hybrid DFT (HSE06) predicts that monoclinic Zn5S2SeTe2 (Cm) (+1% biaxial strain in the (001) plane) has a distance from Zn to its farthest first-shell neighbor of 2.674 Å and a strain along the (001) plane normal of -0.931 %.
DFT (r2SCAN) predicts that orthorhombic zinc metagermanate (Amm2) (+1% uniaxial strain along [010]) has a distance from Zn to its farthest first-shell neighbor of 2.105 Å and a mean lateral strain ε_lat of -0.381 %.